Computed values

1. Ca1 Co2 Ge1 P1 [I4mm, no. 107]: r²SCAN total magnetic moment per atom 0.0 μB per atom
2. CoB(210) grown on monoclinic Al2O3(100): r2SCAN+rVV10 minimum interfacial distance 2.16 Å, interface dipole potential step ΔV 1.12 eV